First-principles data

| Compound | Symmetry | Theory | Result |
|---|---|---|---|
| tetragonal Cs2MgI2Br2 | I4/mmm | DFT (r2SCAN) | unit cell volume 569.7 Å³; number of formula units Z 2 |
| BaSrC4 | C2 | DFT (r2SCAN) | cell volume 254.9 Å³; number of atoms in the cell 12 |
| TaNbAu8Ag2 | P4/mmm | DFT (r2SCAN) | conventional cell volume (12 atoms) 209.6 Å³ |
| rhombohedral Zn2SeTe | R3m | Stillinger-Weber (force field) | unit cell volume (hexagonal axes, 12 atoms) 307.7 Å³; volume per atom 25.64 Å³ |
| NO3I | P-1 | r2SCAN+D4 | unit cell volume (10 atoms) 185.4 Å³ |
| ZrTiN2 | R-3m | DFT (r2SCAN) | conventional cell volume (hexagonal axes) 129.5 Å³; number of formula units Z 3; volume per atom 10.79 Å³ |
| rhombohedral CsPb3LaTe5 | R3m | r2SCAN+rVV10 | unit cell volume (hexagonal axes, 30 atoms) 1147 Å³; volume per atom 38.22 Å³ |
| triclinic CuZnCl4 | P-1 | r2SCAN+rVV10 | cell volume V (Z = 1) 126.0 Å³ |
| tetragonal PrRu2Si2 | P4/nmm | DFT (r2SCAN) | unit-cell volume (Z = 2) 173.6 Å³; volume per atom 17.36 Å³ |
| cubic Mg2AuSn | F-43m | DFT-PBEsol | unit cell volume (16 atoms) 326.1 Å³; volume per atom 20.38 Å³ |
| monoclinic SnSi3O8 | C2 | DFT-PBEsol | conventional cell volume 373.6 Å³; number of atoms in the cell 24 |
| rhombohedral PbHgSSe | R3m | DFT (LDA) | unit cell volume (hexagonal axes, Z = 3) 362.8 Å³ |
| tetragonal Sr2Mn6As5 | I4/mmm | DFT-PBE | volume of the unit cell 517.4 Å³; number of atoms in the cell 26 |
| MnP-type iron arsenide | - | SevenNet-l3i5 (machine-learned potential) | volume of the unit cell (Z = 4) 107.7 Å³ |
| orthorhombic calcium metaborate | Cccm | DFT-PBEsol | unit-cell volume (28 atoms) 267.9 Å³ |
| monoclinic Zr2Te3Cl4 | Cm | r2SCAN+rVV10 | cell volume V (Z = 2) 508.5 Å³ |
| 2H-tantalum disulfide | P63/mmc | rVV10 | unit cell volume 118.9 Å³; number of formula units Z 2 |
| tetragonal SrLa2 | I4/mmm | DFT (r2SCAN) | volume of the conventional unit cell (Z = 2) 255.2 Å³ |
| monoclinic NbVSb4 | Cm | MACE-MPA-0 (machine-learned potential) | unit-cell volume (12 atoms) 263.6 Å³ |
| CaLaNi2S6 | Fm-3m | DFT-PBEsol | cell volume V 716.6 Å³; number of formula units Z 4; volume per atom 17.92 Å³ |
| trigonal K2CaGe2Te2O12 | P-3 | HSE06+D3 | volume of the unit cell (Z = 1) 252.3 Å³ |
| monoclinic zirconium tetrachloride | P2/c | hybrid DFT (HSE06) | unit cell volume (Z = 2) 351.2 Å³ |
| tetragonal ZrRuGa5 | P4/mmm | DFT (r2SCAN) | unit cell volume 118.0 Å³; number of formula units Z 1 |
| trigonal Pb2SiGeC2 | P3m1 | DFT (r2SCAN) | unit cell volume 115.7 Å³; number of formula units Z 1 |